DFT results

We ran r²SCAN on Y5Ir2In [I4/mcm] and found that its states at the Fermi level is 0.89 per eV per atom.